Formula, Symmetry, Method, Result
SnTaSSe₃, P3m1, r2SCAN+D3(BJ), volume of the unit cell (6 atoms) 137.8 Å³
Li9Al4Sn5, P-3m1, r2SCAN meta-GGA, volume of the conventional unit cell (18 atoms) 347.2 Å³
GaInPAs, Pmc2₁, vdW-DF3-opt1, volume of the conventional unit cell 193.3 Å³; number of formula units Z 2; volume per atom 24.16 Å³
zinc-blende CdSe, -, r2SCAN+rVV10, cell volume (Z = 4) 228.1 Å³
VSr₂ScO₆, P4/mmm, PET-OMat-S (machine-learned potential), volume of the unit cell 128.4 Å³; number of formula units Z 1
A15 V3Sb, Pm-3n, r2SCAN meta-GGA, volume of the unit cell 118.3 Å³; number of formula units Z 2; volume per atom 14.79 Å³
CuNbSe₂, P6₃mc, r2SCAN meta-GGA, unit cell volume 150.8 Å³; number of formula units Z 2
Zn₃Pt₃Pd₅, Cm, PET-OMAD-S (machine-learned potential), unit cell volume (22 atoms) 314.8 Å³
GeSn2SiO8, Cmm2, MACE-MPA-0 (machine-learned potential), conventional cell volume 254.9 Å³; number of formula units Z 2; volume per atom 10.62 Å³
In₃Cr₂Sc₄C₃, C2/c, r2SCAN meta-GGA, unit cell volume 790.1 Å³; number of atoms in the cell 48
zinc-blende HgSe, F4̄3m, HSE06 hybrid DFT, conventional cell volume 235.6 Å³; number of atoms in the cell 8
BaPtSn2, R-3m, DFT-LDA, conventional cell volume (hexagonal axes) 320.9 Å³; number of atoms in the cell 12; volume per atom 26.74 Å³
Na2FeRuO4, P2/m, r2SCAN+U, unit cell volume 85.12 Å³; number of atoms in the cell 8; volume per atom 10.64 Å³
Ga₅InP₆, Cm, DFT (PBE), cell volume V (Z = 2) 521.3 Å³
Li₅OBr₃, P4/mmm, DFT (PBE), unit-cell volume 149.6 Å³; number of atoms in the cell 9
CsNa2As, R-3m, HSE06 hybrid DFT, "unit-cell volume (hexagonal axes, Z = 3) 415.3 Å³"